Calculated properties

CuHgSe₂O₆ (P2₁/c)
functional: HSE06+D3
site-resolved spin magnetic moment of Cu: 0.76 μB